DFT results

r2SCAN+rVV10 shifted to the HSE06 gap run on triclinic C13H9CdN5S5 (#2) finished: absorption threshold for vertical transitions at α = 1 μm⁻¹ = 3.26 eV, computed absorption edge offset above Eg = 0.01 eV, absorption threshold for vertical transitions at α = 10 μm⁻¹ = 4.07 eV, absorption coefficient at 589 nm from direct transitions = 0.00 per μm, maximum theoretical PV efficiency for a 0.5-micrometer-thick absorber (direct absorption only) = 2.3 %
r2SCAN run on tetragonal Pd15Th4Zn (#123), Cu at an interstitial site (remark: with the framework broken) finished: Cu binding energy (one added atom) = -1.02 eV